At the r²SCAN+rVV10 with HSE06 band edges level, interstitial Se in SbAsSe3 (Pnma) shows a zero-phonon energy for electron capture at a centre of charge +1 of 0.49 eV and an E_rel (e⁻ capture at q = +1) of 0.39 eV. At the r²SCAN with HSE06 band edges level, Ni on the Mg site in pseudobrookite-type MgTi2O5 shows a zero-phonon energy for electron capture at a centre of charge +1 of 2.72 eV, an E_rel (e⁻ capture at q = +1) of 0.75 eV, a mean energy of the phonons coupled to electron capture by a center of charge +1 of 72 meV, a HR factor S, lower limit (e⁻ capture, charge state +1) of 10.4, a classical barrier for electron capture by multiphonon emission at a center of charge +1 of 1.31 eV and an Eem (radiative e⁻ capture, initial charge +1) of 1.98 eV. At the HSE06 level, the Mg vacancy in MgZn7Se8 (No. 216) (remark: further charges may be stable) shows a zero-phonon energy for electron capture at a centre of charge -1 of 1.64 eV, an E_rel (e⁻ capture at q = -1) of 0.32 eV, a mean energy of the phonons coupled to electron capture by a center of charge -1 of 22 meV, a HR factor S, lower limit (e⁻ capture, charge state -1) of 14.8, a classical barrier for electron capture by multiphonon emission at a center of charge -1 of 1.35 eV and an Eem (radiative e⁻ capture, initial charge -1) of 1.31 eV. According to r²SCAN with HSE06 band edges, the Al vacancy in Ca3Al2P4 (No. 15) (remark: further charges may be stable) has an E_ZPL (hole capture, initial charge 0) of 0.98 eV. At the r²SCAN with HSE06 band edges level, the S vacancy in Ag2BeSiS4 (No. 82) (remark: further charges may be stable) shows a zero-phonon energy for electron capture at a centre of charge +2 of 2.21 eV, an E_rel (e⁻ capture at q = +2) of 0.77 eV, a mean energy of the phonons coupled to electron capture by a center of charge +2 of 30 meV, a classical barrier for electron capture by multiphonon emission at a center of charge +2 of 0.67 eV, an Eem (radiative e⁻ capture, initial charge +2) of 1.44 eV and a FWHM at 300 K of the luminescence from electron capture by a centre of charge +2 of 0.50 eV. At the r²SCAN with HSE06 band edges level, Mn on the In site in YInO3 (No. 185) (remark: further charges may be stable) shows a zero-phonon energy for electron capture at a centre of charge +1 of 2.19 eV. According to r²SCAN with HSE06 band edges, Al on the C site in antifluorite Mg2C has an E_ZPL (hole capture, initial charge -1) of 1.16 eV, a dFC (hole capture, initial charge state -1) of 0.30 eV, an average phonon energy ⟨ħω⟩ for hole trapping at a defect of charge -1 of 53 meV, a lower bound on the Huang–Rhys factor S for hole capture in charge state -1 of 5.7, a classical nonradiative hole-trapping barrier (defect charge -1 before capture) of 0.61 eV and an emission peak energy for radiative hole capture in charge state -1 of 0.86 eV. At the r²SCAN with HSE06 band edges level, N on O's site in sillimanite (Al2SiO5) (Pnma) (site 8d at 0.22 0.01 0.87) (remark: further charges may be stable) shows a zero-phonon energy for electron capture at a centre of charge 0 of 3.99 eV, an E_rel (e⁻ capture at q = 0) of 1.38 eV, a mean energy of the phonons coupled to electron capture by a center of charge 0 of 89 meV, a HR factor S, lower limit (e⁻ capture, charge state 0) of 15.6, a classical barrier for electron capture by multiphonon emission at a center of charge 0 of 1.23 eV and an Eem (radiative e⁻ capture, initial charge 0) of 2.61 eV.